First-principles data

formula  space group  method  result
orthorhombic Rb<sub>8</sub>Bi<sub>2</sub>Se  Immm  r2SCAN+rVV10  electron mass (along a) 0.14 m_e; electron mass (along b) 0.17 m_e; electron mass (along c) 0.18 m_e
monoclinic RaSr<sub>5</sub>O<sub>6</sub>  C2/m  r2SCAN meta-GGA  electron mass (along [101]) 0.46 m_e; electron mass (along b) 0.48 m_e; electron mass (along [10−1]) 0.68 m_e
triclinic C<sub>20</sub>H<sub>31</sub>N<sub>8</sub>O<sub>11</sub>V<sub>3</sub>Zn<sub>2</sub>  P1  r2SCAN+rVV10  electron mass (along a) 2.0 m_e
orthorhombic BaYScO<sub>4</sub>  Pnma  r2SCAN meta-GGA  electron mass (along a) 1.2 m_e; electron mass (along b) 1.3 m_e; electron mass (along c) 1.7 m_e
triclinic C<sub>9</sub>H<sub>12</sub>N<sub>6</sub>O<sub>5</sub>  P-1  r2SCAN+rVV10  electron mass (at 16° from [1−10]) 3.3 m_e; electron mass (at 15° from [110]) 15 m_e; electron mass (at 13° from the normal to the ab plane) 33 m_e
monoclinic Tl<sub>2</sub>Cu(CO<sub>3</sub>)<sub>2</sub>  P2<sub>1</sub>/c  r2SCAN meta-GGA  electron mass (at 15° from [10−1]) 22 m_e; electron mass (at 3° from [101]) 40 m_e
monoclinic Rb<sub>2</sub>NbI<sub>6</sub>  C2/m  r2SCAN+rVV10  electron mass (at 14° from the normal to the bc plane) 3.0 m_e; electron mass (at 14° from c) 4.4 m_e; electron mass (along b) 4.6 m_e
monoclinic CuZn(SO<sub>4</sub>)<sub>2</sub>  P2<sub>1</sub>/c  r2SCAN meta-GGA  electron mass (along c) 5.8 m_e; electron mass (along b) 8.1 m_e
triclinic C<sub>11</sub>H<sub>7</sub>ClO<sub>3</sub>  P-1  r2SCAN+rVV10  electron mass (at 5° from a) 3.5 m_e; electron mass (at 9° from b) 25 m_e
monoclinic C<sub>10</sub>H<sub>18</sub>FNO<sub>3</sub>  P2<sub>1</sub>  r2SCAN+rVV10  electron mass (along b) 1.1 m_e; electron mass (at 5° from [10−1]) 1.1 m_e; electron mass (along [101]) 1.9 m_e
monoclinic K<sub>2</sub>AmCl<sub>8</sub>  C2/m  r2SCAN+rVV10  electron mass (along b) 30 m_e
orthorhombic Sn<sub>2</sub>(PO<sub>4</sub>)Cl  Ama2  r2SCAN meta-GGA  electron mass (along b) 0.50 m_e; electron mass (along a) 0.70 m_e; electron mass (along c) 0.70 m_e
BiCrO3  Pnma  r2SCAN+U  electron mass (along a) 0.54 m_e; electron mass (along b) 0.61 m_e; electron mass (along c) 1.0 m_e
rhombohedral K₄La₃PrSe₈  R-3m  r2SCAN+rVV10  electron mass (in the ab plane) 0.66 m_e; electron mass (along c) 0.77 m_e
tetragonal RbGaTe<sub>2</sub>  I4/mcm  r2SCAN+rVV10  electron mass (in the ab plane) 0.32 m_e; electron mass (along c) 0.30 m_e
orthorhombic IrGeP  Pmn2<sub>1</sub>  r2SCAN meta-GGA  electron mass (along b) 0.37 m_e; electron mass (along a) 0.96 m_e; electron mass (along c) 2.7 m_e